LuHfZr$_2$N$_4$ (space group P2/m, No. 10) by HSE06 → calculated E$_g$ 0.00 eV
Ba$_2$Au$_7$Zn (space group P$\bar{4}$m2, No. 115) by r²SCAN → Re ε$_r$ at 633 nm wavelength -6.2, absorptive part ε$_2$ of the complex permittivity for 633 nm light 14